Calculated properties

- monoclinic Ag₂HgGeS₂Te₂ [C2], -4.5% [010] uniaxial strain: r2SCAN d_max from Te to its first coordination shell 2.838 angstrom, average strain perpendicular to the loading direction 1.877 %